CaRhGeN in P4/nmm by HSE06 hybrid DFT => cell volume V 132.1 Å³, number of formula units Z 2
Mg3Fe3(PO4)4 in P1, no. 1 by r2SCAN meta-GGA => cell volume V (Z = 1) 322.7 Å³, volume per atom 12.41 Å³
ScInGaN3 in Cm, no. 8 by DFT-LDA => cell volume V (24 atoms) 320.9 Å³
La2Al2Br in R-3m, no. 166 by DFT (PBE) => cell volume V (hexagonal axes) 416.2 Å³, number of formula units Z 3
ScMgZn10 in Pmmm, no. 47 by r2SCAN meta-GGA => cell volume V 188.8 Å³, number of atoms in the cell 12, volume per atom 15.73 Å³
CuSn4 in I4/mmm, no. 139 by PET-OMat-S (machine-learned potential) => cell volume V 244.7 Å³, number of atoms in the cell 10, volume per atom 24.47 Å³
TiW2 in I4/mmm, no. 139 by DFT (PBE) => cell volume V 96.03 Å³, number of atoms in the cell 6, volume per atom 16.00 Å³
Si3NbN4 in Pm-3m, no. 221 by DFT (PBE) => cell volume V 80.91 Å³, number of atoms in the cell 8
AlSiP in P3m1 by HSE06 hybrid DFT => cell volume V (6 atoms) 122.6 Å³
W3SnSe8 in Pmm2, no. 25 by rev-vdW-DF2 => cell volume V 272.5 Å³, number of formula units Z 1
HfFe2Al in Fm-3m by DFT (PBEsol) => cell volume V 210.0 Å³, number of formula units Z 4
B2SeS in P2/m by HSE06+D3 => cell volume V 114.3 Å³, number of formula units Z 2
Zn8Ti3SnO16 in Pm by r2SCAN meta-GGA => cell volume V (28 atoms) 307.7 Å³, volume per atom 10.99 Å³
Pb15RuTe24 in P1 by r2SCAN+rVV10 => cell volume V 1332 Å³, number of formula units Z 1
LaIn3 in Pm-3m, no. 221 by DFT (PBEsol) => cell volume V (4 atoms) 104.5 Å³, volume per atom 26.12 Å³
K2C2 in Immm, no. 71 by r2SCAN+rVV10 => cell volume V (8 atoms) 205.8 Å³, volume per atom 25.72 Å³
Lu in P63/mmc, no. 194 by DFT (PBE) => cell volume V 58.02 Å³, number of atoms in the cell 2, volume per atom 29.01 Å³
Hg2STe in R3m, no. 160 by PET-OMat-S (machine-learned potential) => cell volume V (hexagonal axes, 12 atoms) 382.8 Å³
Mg2AlSi2 in Immm by DFT-LDA => cell volume V (Z = 2) 178.4 Å³, volume per atom 17.84 Å³
2H-WSe2 by r2SCAN0 => cell volume V (6 atoms) 128.6 Å³
Sc2AgGa3 in Pmm2, no. 25 by DFT (PBEsol) => cell volume V (Z = 1) 105.3 Å³, volume per atom 17.54 Å³
In4AlAs3Se3 in Pmm2, no. 25 by HSE06 hybrid DFT => cell volume V 311.4 Å³, number of formula units Z 1
LaCoNi2Ga4 in R-3m, no. 166 by r2SCAN meta-GGA => cell volume V (hexagonal axes) 384.7 Å³, number of atoms in the cell 24, volume per atom 16.03 Å³
Tl2PtI6 in Fm-3m by r2SCAN meta-GGA => cell volume V (36 atoms) 1380 Å³